| compound | symmetry | functional | result |
|---|---|---|---|
| spinel CdAl2O4 | Fd-3m | DFT-r2SCAN | cell volume V (56 atoms) 587.6 Å³; volume per atom 10.49 Å³ |
| LiNi3H4 | Pm-3n | DFT-r2SCAN | unit cell volume 107.0 Å³; number of atoms in the cell 16; volume per atom 6.690 Å³ |
| Y2Sc3Ir2 | C2/m | DFT-r2SCAN | volume of the conventional unit cell 322.6 Å³; number of atoms in the cell 14 |
| SrCrF6 | P312 | DFT-PBEsol | unit-cell volume (8 atoms) 123.6 Å³ |